First-principles data

rhombohedral Cu₃LiNa₂C₆ (R32, rhombohedral)
functional: HSE06
cell volume V (hexagonal axes): 686.4 Å³
number of atoms in the cell: 36

orthorhombic NiPd₃Mn₄ (Fmmm, orthorhombic)
functional: r2SCAN
cell volume V: 461.8 Å³
number of atoms in the cell: 32

trigonal WAlBiO₆ (P31c, trigonal)
functional: r2SCAN
cell volume V (Z = 2): 225.2 Å³

monoclinic Fr₄SeS₅ (Cm, monoclinic)
functional: rMS-RPBEl
cell volume V (20 atoms): 864.2 Å³

BePb3S4 (P-43m)
functional: vdW-DF2
cell volume V (Z = 1): 247.7 Å³

monoclinic Ca₂Sr₂SiGeO₈ (C2, monoclinic)
functional: vdW-DF3-opt2
cell volume V: 402.5 Å³
number of atoms in the cell: 28

trigonal VNbN₂ (P3m1, trigonal)
functional: PBEsol
cell volume V (Z = 1): 46.42 Å³

monoclinic CuAg₂IrCo₈ (Pm, monoclinic)
functional: SevenNet-l3i5 (machine-learned potential)
cell volume V: 152.0 Å³
number of atoms in the cell: 12

monoclinic In₂Ag₂SeSTe₂ (C2, monoclinic)
functional: MS-PBEl
cell volume V: 484.3 Å³
number of formula units Z: 2
volume per atom: 30.27 Å³

B3 BeS
functional: r²SCAN+rVV10
cell volume V (8 atoms): 115.1 Å³

cubic CaNaBr₃ (Pm3̄m, cubic)
functional: r2SCAN
cell volume V (Z = 1): 180.0 Å³

tetragonal RuMn₄Ti₅ (P4/mmm, tetragonal)
functional: PET-OMat-S (machine-learned potential)
cell volume V (Z = 1): 136.0 Å³

rhombohedral PtMnSr₃O₆ (R3̄c, rhombohedral)
functional: PBE+U
cell volume V (hexagonal axes): 941.2 Å³
number of formula units Z: 6

trigonal Zn₄SSeTe₂ (P3m1, trigonal)
functional: Stillinger-Weber (force field)
cell volume V (8 atoms): 199.4 Å³

cubic InN
functional: HSE12s
cell volume V: 122.6 Å³
number of formula units Z: 4

Hf2PtSe6 (P-3m1)
functional: HSE06+D3(BJ)
cell volume V: 201.9 Å³
number of formula units Z: 1